Q: What does r2SCAN+rVV10 give for rhombohedral Mg2HfN2 (R-3m, no. 166)?
A: The volume of the conventional unit cell (hexagonal axes) is 200.5 Å³ and the number of formula units Z is 3.